Sc₁₁Zn₄Al₉ (Cmmm) was studied in r²SCAN, where its E_above_hull equals 21 meV atom⁻¹, its atomization energy per atom equals 3.89 eV per atom, its DOS(E_F) equals 0.50 per eV per atom, its band value of the electronic specific heat coefficient equals 28.3 mJ/(mol K²) and its density equals 3.68 g/cm3. Within r²SCAN, Fe4IrAl5 (Pmmm) is found to have an E_above_hull of 76 meV atom⁻¹, an atomization energy per atom of 4.73 eV per atom, a DOS(E_F) of 0.27 per eV per atom, a band value of the electronic specific heat coefficient of 6.4 mJ/(mol K²), a density of 7.24 g/cm3 and a DFT+SOC formation energy of -0.355 eV per atom.